Simulation summary

BaCo2As2 (Fmmm) by PBEsol (remark: doubtful: it relaxed to a cell whose proportions differ from the given one's by over 8%) → DOS within ~0.4 eV of E$_F$ 0.830 states/eV per atom, highest phonon frequency at q = 0 for the cell used in the calculation 307.9 cm-1
ZrAuIn (P-42m) by PBEsol → DOS within ~0.4 eV of E$_F$ 0.605 states/eV per atom, ΔE relative to the F$\bar{4}$3m configuration 250.2 meV/atom
YV$_6$Sn$_6$ (P6/mmm), Ga$_{Sn}$ center (6-fold site), 1 out of 18 by HSE06 → DOS within ~0.4 eV of E$_F$ 0.400 states/eV per atom
Ti8AgPdZn2 (I4/mmm), -1% uniaxial strain along [001] by r2SCAN → DOS within ~0.4 eV of E$_F$ 0.660 states/eV per atom, energy difference ΔE with respect to the unstrained lattice 0.317 meV/atom, uniaxial stress σ (positive in tension) -0.571 GPa